Calculated properties

crystal; symmetry; method; remark; total spin moment [μB per formula unit]
NaCdF3; Cmcm, #63; r2SCAN meta-GGA; -; 0.00
BaZn3Al2; Cmcm; r2SCAN+rVV10; -; 0.00
C15 NpRu2; -; r2SCAN meta-GGA; -; 2.34
Ac2MgGeO6; Fm-3m; r2SCAN meta-GGA; -; 0.00
Ti6IrCu; Pm-3, #200; r2SCAN meta-GGA; -; 0.00
NbNi3; P63/mmc; r2SCAN meta-GGA; -; 0.00
1T-MnSe2; P-3m1; DFT (PBEsol); -; 2.95
V5Au7; C2/m; TM; "doubtful; another spin order may be lower"; 2.69
Rb3Ag3Bi2; R-3m, #166; r2SCAN+rVV10; -; 0.00
MnFe2O4; Imma; r2SCAN+U; -; 5.00
BaSr2In4Se5; P-3m1, #164; r2SCAN+rVV10; -; 0.00
AcSeBr; P2_1/c, #14; r2SCAN+rVV10; -; 0.00
double perovskite Ca2LuTaO6; -; r2SCAN meta-GGA; -; 0.00
PrCd2Sn; P4/mmm, #123; r2SCAN+rVV10; 4f moments left out; 0.00
Ta5As4Se; P-6m2, #187; DFT (PBEsol); -; 0.00
SrIn2Ge6As2; P-3m1, #164; r2SCAN meta-GGA; -; 0.00
Ni2RhP; Cmcm; r2SCAN meta-GGA; -; 0.00
Li2MnO2F; P-1; r2SCAN+U; -; 0.00
Gd211; Pnma, #62; PBE0; in its own antiferromagnetic order; 0.00
Ru2Al2Ge; P-3m1, #164; r2SCAN meta-GGA; -; 0.00
Na3CrO4; I-42m, #121; r2SCAN meta-GGA; -; 1.00
Hf2WTe2; I4/mmm; r2SCAN+rVV10; -; 0.00
MgVPCl; P4/mmm, #123; DFT (PBE); -; 0.00
Heusler MnFe2Si; -; DFT-LDA; other calculations of this phase find no net moment; 3.00